DFT-r2SCAN predicts that Ca3Ni3In (Cmcm) has an energy above the convex hull of 57 meV atom⁻¹, an atomization energy per atom of 3.44 eV per atom, a density of states at the Fermi energy of 0.52 per eV per atom, a band value of the electronic specific heat coefficient of 8.61 mJ/(mol K²) and a ρ of 4.63 g/cc. PBEsol+DMFT gives Mn2Ni2Al7 (C2/m, monoclinic) a linear specific heat coefficient γ of 16.87 mJ/(mol K²). PBEsol+DMFT gives the (010) surface of Ni3Sn2Sb2 (Cm) (4.0 Å film) a linear specific heat coefficient γ of 8.568 mJ/(mol K²). DFT-r2SCAN gives MnFe6Ge (P-6m2, hexagonal) an energy above the convex hull of 127 meV atom⁻¹, an atomization energy per atom of 4.33 eV per atom, a density of states at the Fermi energy of 0.52 per eV per atom, a band value of the electronic specific heat coefficient of 9.76 mJ/(mol K²) and a ρ of 7.91 g/cc. DFT-r2SCAN gives yttrium hafnate pyrochlore (Y2Hf2O7) a vibrational entropy S_vib at T = 50 K of 22 J/(mol K), a vibrational entropy S_vib at T = 100 K of 73 J/(mol K), a vibrational entropy S_vib at T = 200 K of 170 J/(mol K), a vibrational entropy S_vib at T = 298 K of 250 J/(mol K), a vibrational entropy S_vib at T = 600 K of 418 J/(mol K) and a vibrational entropy S_vib at T = 1000 K of 552 J/(mol K). r2SCAN+rVV10 gives Ga4BiAs3 (P-43m) a vibrational entropy S_vib at T = 50 K of 38.4 J/(mol K), a vibrational entropy S_vib at T = 100 K of 104.0 J/(mol K), a vibrational entropy S_vib at T = 200 K of 210.4 J/(mol K), a vibrational entropy S_vib at T = 298 K of 283.2 J/(mol K), a vibrational entropy S_vib at T = 600 K of 418.4 J/(mol K) and a vibrational entropy S_vib at T = 1000 K of 519.2 J/(mol K). DFT-r2SCAN gives BaAgGa (P213) an energy above the convex hull of 48 meV atom⁻¹, an atomization energy per atom of 2.97 eV per atom, a density of states at the Fermi energy of 0.24 per eV per atom, a band value of the electronic specific heat coefficient of 1.71 mJ/(mol K²) and a ρ of 6.02 g/cc. DFT-r2SCAN predicts that DyPdGa2 (Cmcm, orthorhombic) has an energy above the convex hull of 0.0 meV atom⁻¹, a density of states at the Fermi energy of 0.38 per eV per atom, a band value of the electronic specific heat coefficient of 3.60 mJ/(mol K²) and a ρ of 9.32 g/cc. DFT-r2SCAN gives Co5Ga (C2/m, monoclinic) an energy above the convex hull of 49 meV atom⁻¹, an atomization energy per atom of 4.43 eV per atom, a density of states at the Fermi energy of 0.74 per eV per atom, a band value of the electronic specific heat coefficient of 10.44 mJ/(mol K²) and a ρ of 8.92 g/cc. DFT-r2SCAN predicts that CuMn4AlSe8 (F-43m, cubic) has an energy above the convex hull of 24 meV atom⁻¹, an atomization energy per atom of 3.66 eV per atom, a density of states at the Fermi energy of 0.39 per eV per atom, a band value of the electronic specific heat coefficient of 12.9 mJ/(mol K²) and a ρ of 5.25 g/cc. DFT-r2SCAN gives dicobalt germanide (Co2Ge) (Pnma, orthorhombic) a constant-volume heat capacity (Cv, 50 K) of 14.4 J/(mol K), a constant-volume heat capacity (Cv, 100 K) of 40.8 J/(mol K), a constant-volume heat capacity (Cv, 200 K) of 62.7 J/(mol K), a constant-volume heat capacity (Cv, 298 K) of 69.0 J/(mol K), a constant-volume heat capacity (Cv, 600 K) of 73.2 J/(mol K) and a constant-volume heat capacity (Cv, 1000 K) of 74.4 J/(mol K). DFT-r2SCAN predicts that Cu2NiSi (P4/mmm, tetragonal) has an energy above the convex hull of 78 meV atom⁻¹, an atomization energy per atom of 4.45 eV per atom, a density of states at the Fermi energy of 0.43 per eV per atom, a band value of the electronic specific heat coefficient of 4.04 mJ/(mol K²) and a ρ of 7.96 g/cc. r2SCAN+U predicts that CaBiNiO(PO4)2 (Pnma) has an energy above the convex hull of 92 meV atom⁻¹, a density of states at the Fermi energy of 0.11 per eV per atom, a band value of the electronic specific heat coefficient of 3.8 mJ/(mol K²) and a ρ of 4.74 g/cc. PBEsol+DMFT predicts that Hf2Co3NiSi4 (P-4m2, tetragonal) has a linear specific heat coefficient γ of 21.79 mJ/(mol K²). DFT-r2SCAN gives Ca2MgZn4Ge3 (P-4m2) an energy above the convex hull of 54 meV atom⁻¹, an atomization energy per atom of 2.73 eV per atom, a density of states at the Fermi energy of 0.20 per eV per atom, a band value of the electronic specific heat coefficient of 4.7 mJ/(mol K²) and a ρ of 5.03 g/cc. PBEsol+DMFT gives gamma-titanium aluminide (TiAl) (P4/mmm, tetragonal) (ε_[001] = -3%, uniaxial) a linear specific heat coefficient γ of 5.742 mJ/(mol K²). a learned potential, harmonic, on a structure that the potential relaxed and DFT didn't predicts that ScTi2N3 (P-3m1, trigonal) has a MLIP ratio of the top to the bottom of the first phonon gap (1 if gapless) of 1.16, an EZP (ML potential) of 76.9 meV atom⁻¹ and a vibrational entropy at 298 K from a machine-learning potential of 82.8 J/(mol K). PBEsol+DMFT predicts that molybdenum mononitride (MoN) (R3m, rhombohedral) has a linear specific heat coefficient γ of 1.982 mJ/(mol K²). DFT-r2SCAN predicts that MgAg2Ga6 (P2_1/c, monoclinic) has an energy above the convex hull of 107 meV atom⁻¹, an atomization energy per atom of 2.67 eV per atom, a density of states at the Fermi energy of 0.32 per eV per atom, a band value of the electronic specific heat coefficient of 6.75 mJ/(mol K²) and a ρ of 6.54 g/cc. PBEsol+DMFT predicts that WTi (Fd-3m, cubic) has a linear specific heat coefficient γ of 8.640 mJ/(mol K²). PBEsol+DMFT predicts that Zr3Ti3Sn2 (P-6m2) (1 + 1 superlattice) has a linear specific heat coefficient γ of 23.704 mJ/(mol K²). DFT-r2SCAN predicts that ScMn6Ge6 (Immm, orthorhombic) has an energy above the convex hull of 20 meV atom⁻¹, an atomization energy per atom of 3.86 eV per atom, a density of states at the Fermi energy of 0.40 per eV per atom, a band value of the electronic specific heat coefficient of 12.1 mJ/(mol K²) and a ρ of 7.33 g/cc. DFT-r2SCAN gives Nb4GaC2N (P-6m2, hexagonal) an energy above the convex hull of 50 meV atom⁻¹, an atomization energy per atom of 6.84 eV per atom, a density of states at the Fermi energy of 0.43 per eV per atom, a band value of the electronic specific heat coefficient of 8.16 mJ/(mol K²) and a ρ of 7.71 g/cc. PBEsol+DMFT predicts that NiAu3 (I4/mmm, tetragonal) has a linear specific heat coefficient γ of 9.956 mJ/(mol K²).